Calculated properties

r2SCAN+rVV10 with HSE06 band edges gives a vacant Zn site in trigonal ordered Mg₀.₅Zn₀.₅Se in #156 a unpaired electrons (charge +2) of 0.00, a unpaired electrons (charge -1) of 1 and a unpaired electrons (charge -2) of 0.00.
r2SCAN gives hexagonal W₃₅C₃₇ in #187 a formation energy of -0.1 eV per atom.
r2SCAN gives monoclinic HfZrTiNi₂Pd₂As₄ in #6 an elastic constant (C46) of -0.5 GPa.
r2SCAN shifted to the HSE06 gap predicts that trigonal BaPtNpO₆ in #149 has an onset of direct absorption at 1 per μm of 3.08 eV, a theoretical onset above band gap of 0.13 eV, an onset of direct absorption at 10 per μm of 3.42 eV, a direct absorption at 589 nm of 0.00 per μm and an efficiency of an ideal solar cell 0.5 μm thick by direct absorption of 3.8 %.
rSCAN predicts that cubic ordered Hg₀.₇₅Zn₀.₂₅S in #215 (remark: doubtful: it includes the strain energy of another functional's geometry) has a formation energy of -0.4 eV per atom.
r2SCAN gives monoclinic CsNH₂SO₃ in #14 an electron mass (at 12° from c) of 0.47 m_e, an electron mass (at 12° from the normal to the bc plane) of 0.51 m_e and an electron mass (along b) of 0.52 m_e.
HSE06 gives tetragonal Cs₂PtO₂ in #139 a theoretical band gap of 2.9 eV.
r2SCAN predicts that Fe9Sn in Cmmm has a density of 8.21 g/cm³, an energy above competing phases of 31 meV/atom, a cohesive energy of 4.49 eV/atom and a states at Fermi level of 0.54 per eV per atom.
r2SCAN gives cubic LiZrRuSb in #216 a theoretical least direct gap of 2.10 eV and a theoretical band gap with spin-orbit coupling of 1.46 eV.
DD-RSH-CAM gives S on N's site in WN2 in Fd-3m (remark: further charges may be stable) a transition level above valence band (+1/0) of 1.81 eV and a transition level below conduction band (+1/0) of 0.00 eV.
r2SCAN+rVV10 with HSE06 band edges predicts that an As(0001) contact to ZnSnAs₂(101) (remark: this method failed a lab check: a barrier's change between two metals on one substrate) has an electron barrier of 0.14 eV and a hole barrier of 0.50 eV.
r2SCAN gives monoclinic Y₂Nb₄Ga₃C₃ in #15 a states at the Fermi level per eV per atom of its element (Y 4d) of 0.60, a states at the Fermi level per eV per atom of its element (Nb 4d) of 0.73, a states at the Fermi level per eV per atom of its element (Ga 4s) of 0.037, a states at the Fermi level per eV per atom of its element (Ga 4p) of 0.18 and a states at the Fermi level per eV per atom of its element (C 2p) of 0.083.
r2SCAN+rVV10 gives C14H24Br3CoN4 in P-1 a gap slope with pressure of -21.4 meV/GPa, a theoretical gap slope with log volume of 0.30 eV, a theoretical least direct gap slope with log volume of -0.29 eV and a hydrostatic bulk modulus of 14.0 GPa.
HSE06 predicts that cubic BaAgCrTeO₆ in #216 has a theoretical least direct gap of 2.13 eV.
r2SCAN gives cubic HfV₄Mo in #216 an elastic constant (C11) of 216 GPa, an elastic constant (C12) of 172 GPa and an elastic constant (C44) of 27.8 GPa.
HSE06 predicts that the (001) face of cubic MoAl in #227 (d_slab = 9.3 Å) (remark: doubtful) has a density of states within about 0.2 eV of the Fermi level of 0.333 states/eV per atom.